{"compound": "Br4K2Sr", "space_group": "Pbam", "method": "r2SCAN+rVV10", "rate of change of the band gap with pressure [meV/GPa]": 79.4, "calculated slope of E_g versus the natural logarithm of volume [eV]": -1.39, "calculated rate of change of the minimum vertical gap with the natural logarithm of volume [eV]": -1.39, "bulk modulus under hydrostatic loading [GPa]": 17.5}
{"compound": "As2CuF12O4Se2", "space_group": "C2", "method": "r2SCAN", "rate of change of the band gap with pressure [meV/GPa]": -56.9, "calculated slope of E_g versus the natural logarithm of volume [eV]": 1.01, "calculated rate of change of the minimum vertical gap with the natural logarithm of volume [eV]": 1.01, "fractional change in magnetic moment per fractional change in volume": 0.02, "bulk modulus under hydrostatic loading [GPa]": 17.8}
{"compound": "CrMo2S4Se2", "space_group": "R3m", "method": "r2SCAN+rVV10", "rate of change of the band gap with pressure [meV/GPa]": -42.2, "calculated slope of E_g versus the natural logarithm of volume [eV]": 1.58, "calculated rate of change of the minimum vertical gap with the natural logarithm of volume [eV]": -0.73, "fractional change in magnetic moment per fractional change in volume": 0.66, "bulk modulus under hydrostatic loading [GPa]": 37.4}
{"compound": "AsBi3Te3", "space_group": "P21/m", "method": "r2SCAN+rVV10", "rate of change of the band gap with pressure [meV/GPa]": -106, "calculated slope of E_g versus the natural logarithm of volume [eV]": 3.00, "calculated rate of change of the minimum vertical gap with the natural logarithm of volume [eV]": 2.12, "bulk modulus under hydrostatic loading [GPa]": 28.2}
{"compound": "C12H13N3O", "space_group": "P-1", "method": "r2SCAN+rVV10", "rate of change of the band gap with pressure [meV/GPa]": -90.9, "calculated slope of E_g versus the natural logarithm of volume [eV]": 1.07, "calculated rate of change of the minimum vertical gap with the natural logarithm of volume [eV]": 0.83, "bulk modulus under hydrostatic loading [GPa]": 11.8}
{"compound": "AlBa2InSe5", "space_group": "Cmc21", "method": "r2SCAN+rVV10", "rate of change of the band gap with pressure [meV/GPa]": 9.4, "calculated slope of E_g versus the natural logarithm of volume [eV]": -0.38, "calculated rate of change of the minimum vertical gap with the natural logarithm of volume [eV]": -0.38, "bulk modulus under hydrostatic loading [GPa]": 40.0}
{"compound": "P2TeS8", "space_group": "C2/m", "method": "r2SCAN+rVV10", "rate of change of the band gap with pressure [meV/GPa]": -83.7, "calculated slope of E_g versus the natural logarithm of volume [eV]": 0.64, "calculated rate of change of the minimum vertical gap with the natural logarithm of volume [eV]": 0.23, "bulk modulus under hydrostatic loading [GPa]": 7.7}
{"compound": "F6NbZn", "space_group": "C2/m", "method": "r2SCAN", "rate of change of the band gap with pressure [meV/GPa]": -19.2, "calculated slope of E_g versus the natural logarithm of volume [eV]": 0.47, "calculated rate of change of the minimum vertical gap with the natural logarithm of volume [eV]": 0.36, "fractional change in magnetic moment per fractional change in volume": 0.03, "bulk modulus under hydrostatic loading [GPa]": 24.7}
{"compound": "B2EuS4", "space_group": "P21/c", "method": "r2SCAN", "rate of change of the band gap with pressure [meV/GPa]": -31.0, "calculated slope of E_g versus the natural logarithm of volume [eV]": 1.56, "calculated rate of change of the minimum vertical gap with the natural logarithm of volume [eV]": 1.53, "fractional change in magnetic moment per fractional change in volume": 0.01, "bulk modulus under hydrostatic loading [GPa]": 50.2}
{"compound": "PbFeGe3O7(OH)2·H2O", "space_group": "P21/m", "method": "r2SCAN+U", "rate of change of the band gap with pressure [meV/GPa]": 12.7, "calculated slope of E_g versus the natural logarithm of volume [eV]": -1.30, "calculated rate of change of the minimum vertical gap with the natural logarithm of volume [eV]": -1.33, "fractional change in magnetic moment per fractional change in volume": 0.01, "bulk modulus under hydrostatic loading [GPa]": 102}
{"compound": "Ag2AsBiS4", "space_group": "Imma", "method": "r2SCAN", "rate of change of the band gap with pressure [meV/GPa]": -31.9, "calculated slope of E_g versus the natural logarithm of volume [eV]": 2.34, "calculated rate of change of the minimum vertical gap with the natural logarithm of volume [eV]": 0.49, "bulk modulus under hydrostatic loading [GPa]": 73.3}
{"compound": "RbCaBiBr6", "space_group": "P312", "method": "r2SCAN+rVV10", "rate of change of the band gap with pressure [meV/GPa]": -123, "calculated slope of E_g versus the natural logarithm of volume [eV]": 1.53, "calculated rate of change of the minimum vertical gap with the natural logarithm of volume [eV]": 1.45, "bulk modulus under hydrostatic loading [GPa]": 12.4}